Computed values

Ba2PdMoTe4 (P2_1/m) / r2SCAN / volume of the conventional unit cell 1625 Å³ / number of formula units Z 6
LiVF3 (Pnc2) / r2SCAN+rVV10 / volume of the conventional unit cell 204.2 Å³ / number of formula units Z 4
CsSc9In8Hf3Se24 (R-3m) / r2SCAN+rVV10 / volume of the conventional unit cell (hexagonal axes) 3721 Å³ / number of formula units Z 3 / volume per atom 27.56 Å³
BaPbMnS3 (Cmcm) / r2SCAN+rVV10 / volume of the conventional unit cell (Z = 4) 633.4 Å³
CrMo2Pd6Zn3 (Cmmm) / HSE06 (remark: not the ground state) / volume of the conventional unit cell 351.0 Å³ / number of atoms in the cell 24
AgPbTeF (P4/nmm) / PBEsol / volume of the conventional unit cell (Z = 2) 174.1 Å³
ScPb2NbO6 (Amm2) / PBE / volume of the conventional unit cell (Z = 2) 286.9 Å³
Al4Sb3As (P-43m) / PBEsol / volume of the conventional unit cell 219.9 Å³ / number of formula units Z 1 / volume per atom 27.49 Å³
MnFe3Ni2Ge2 (Fmmm) / HSE06 (remark: doubtful) / volume of the conventional unit cell (Z = 4) 408.4 Å³ / volume per atom 12.76 Å³
Ga7NAs6 (I-4m2) / PET-OMAD-S (machine-learned potential) / volume of the conventional unit cell (28 atoms) 579.8 Å³
C15 NbCo2 / HSE12 / volume of the conventional unit cell 294.6 Å³ / number of atoms in the cell 24 / volume per atom 12.27 Å³
MgCuNiIn (F-43m) / r2SCAN-L / volume of the conventional unit cell 241.9 Å³ / number of formula units Z 4